Calculated properties

BN (P63/mmc), O migration by the vacancy mechanism, hexagonal, on N's site, paired with a vacancy of N, charge +2
functional: r2SCAN meta-GGA
remark: The guest and the vacancy have formal charges of one sign, so they may repel, and be kept together only by the definition; only the highest hops were relaxed with spin polarisation
highest transition state energy for dopant hopping: 5.78 eV